1. AcAl4 (P-6m2): DFT-r2SCAN heat of formation -0.28 eV/atom
2. Sr2CoO4 (P1): r²SCAN+U heat of formation -2.28 eV/atom
3. Ag<sub>6</sub>SiO<sub>4</sub>(SeO<sub>4</sub>) (I4<sub>1</sub>/amd): DFT-r2SCAN heat of formation -0.87 eV/atom
4. Nb<sub>6</sub>WIn (Pm-3): DFT-r2SCAN heat of formation -0.05 eV/atom
5. Ag3Fe(CN)6 (P-31m): DFT-r2SCAN heat of formation 0.41 eV/atom
6. Ba<sub>3</sub>Pt<sub>8</sub>Au (R3m): DFT-r2SCAN heat of formation -0.65 eV/atom
7. NiRu<sub>4</sub>Ir (Amm2): DFT-r2SCAN heat of formation 0.03 eV/atom
8. IrNi2Si4 (R-3m): MACE-MPA-0 (machine-learned potential) heat of formation -0.43 eV/atom
9. Ca<sub>2</sub>RuIrO<sub>6</sub> (P2<sub>1</sub>/c): DFT-r2SCAN heat of formation -1.98 eV/atom
10. Mg2HfPd9 (P4/mmm): DFT-r2SCAN heat of formation -0.61 eV/atom
11. Mn<sub>3</sub>VCl<sub>8</sub> (R-3m): r²SCAN+U+rVV10 heat of formation -1.63 eV/atom
12. NbSeCl<sub>3</sub> (P2/c): r²SCAN+rVV10 heat of formation -1.40 eV/atom